formula & space group & case & theory & surface semi-local DFT electron affinity (EA) [eV] & surface semilocal ionization energy [eV] \\
\hline
trigonal thallium pyrovanadate & P$\bar{3}$m1, #164 & (0001) surface plane & r2SCAN & 2.27 & 5.11 \\
orthorhombic Ra$_{2}$WO$_{5}$ & Pnma, #62 & (001) surface plane & r2SCAN+rVV10 & 0.69 & 3.85 \\
Ca2ZnSi2O7 & P-421m & (101) surface & r2SCAN+rVV10 & 1.93 & 6.62 \\